r²SCAN+rVV10 shifted to the HSE06 gap predicts that orthorhombic NaSr$_{2}$BiS$_{4}$ (Imma) has a refractive index at long wavelengths of 2.49, an electronic permittivity of 6.22, a refractive index at 589 nm of 2.70, a birefringence at long wavelengths of 0.104, a birefringence at 589 nm of 0.147 and an onset of direct absorption at 1 per μm of 2.80 eV.